ordered Hf0.5Ti1.5Rh (P4mm) by DFT (r2SCAN) → bulk modulus 168 GPa